First-principles data

krypton (P63/mmc); r2SCAN+D3(BJ); volume 46.3 Å³ per atom
Ca2O4Ti (Pnma); DFT (r2SCAN); rigidity modulus 45.1 GPa; Young's modulus E 116 GPa; Poisson's coefficient ν 0.29; crystal density 3.08 g cm⁻³; bulk modulus (K) 88.4 GPa; elastic anisotropy index Aᵁ 0.21
Cs2Na12S7 (P-3); DFT (r2SCAN); Cs-site Vzz -3.58 ×10²¹ V/m²; EFG asymmetry (Cs) 0.00; modulus of the cesium nuclear quadrupole coupling e²Qq/h 0.297 MHz; highest NQR transition frequency for Cs 0.064 MHz
CaSeO4·2H2O (C2/c), hole-type charge carriers; HSE06 + spin-orbit coupling (remark: The holes are so heavy that they may hop rather than move in bands, which the calculation assumes); Seebeck coefficient at 300 K and a carrier concentration of 1e+18 cm⁻³ 812 μV/K; Seebeck coefficient at 300 K and a carrier concentration of 1e+19 cm⁻³ 614 μV/K; Seebeck coefficient at 300 K and a carrier concentration of 1e+20 cm⁻³ 416 μV/K; Seebeck coefficient at 300 K and a carrier concentration of 1e+21 cm⁻³ 219 μV/K
LaP2PtRh (P4/nmm); DFT (r2SCAN); magnetic moment 0.00 Bohr magnetons per atom
CsHO (Cmc21), +3% biaxial strain in the (001) plane; evGW0@r2SCAN; computed Eg 6.36 eV
Hf6RuSi2 (P-62m); DFT (r2SCAN); volume 19.0 Å³ per atom
Ti3WGa2 (P4/mmm); DFT (r2SCAN); titanium 3d occupation number per atom 2.9; DOS-weighted average of E − EF over occupied Ti 3d states -1.68 eV; tungsten 5d occupation number per atom 5.1; DOS-weighted average of E − EF over occupied W 5d states -1.88 eV; gallium 4s occupation number per atom 1.2; DOS-weighted average of E − EF over occupied Ga 4s states -6.97 eV
O8Ti5 (P1); r2SCAN+U; B/G 2.46; speed of sound (longitudinal) 8.10 km/s; transverse sound velocity 4.16 km/s; average speed of sound 4.65 km/s; ΘD 625 K; minimum lattice thermal conductivity 1.9 W/(m K)
Mn2Si4O11 (P-1); r2SCAN+U; B/G 1.68; speed of sound (longitudinal) 6.79 km/s; transverse sound velocity 3.91 km/s; average speed of sound 4.34 km/s; ΘD 572 K; minimum lattice thermal conductivity 1.6 W/(m K)
C12H8FN3 (P-1); r2SCAN+rVV10; pressure coefficient of the band gap dE_g/dP -80.9 meV/GPa; computed hydrostatic deformation potential of the gap (dE_g/dlnV) 1.03 eV; computed direct-gap volume deformation potential aV 0.90 eV; bulk modulus (K) 12.8 GPa
BiPb3Te4 (Pm-3m), interstitial H (H_i); r2SCAN+rVV10 (remark: sensitive to the k-mesh); H–host binding energy for a single guest atom -0.76 eV
TiFeGe (P-62m); DFT (r2SCAN); Ti-3d N(EF) per eV per Ti atom 0.71; Fe-3d N(EF) per eV per Fe atom 0.59; Ge-4s N(EF) per eV per Ge atom 0.007; Ge-4p N(EF) per eV per Ge atom 0.15
Ag5O4Sb (C2/m); hybrid DFT (HSE06); computed fundamental gap including spin–orbit effects 0.00 eV
CdSe8Zn7 (F-43m), Zn diffusion via vacancies, ion charge: 2, path: the easiest; r2SCAN on a learned potential's paths; migration energy barrier 1.22 eV
BeCr4CuSe8 (F-43m); r2SCAN + spin-orbit coupling; spin magnetization 0.48 T